First-principles data

DFT (r2SCAN) predicts that monoclinic La4BiO4(SO4)(OH)S2 (space group Pc) has a conventional cell volume of 595.1 Å³ and a number of atoms in the cell of 36.
r2SCAN+U predicts that triclinic Sr2CoO4 (space group P1) has a conventional cell volume (Z = 4) of 366.8 Å³ and a volume per atom of 13.10 Å³.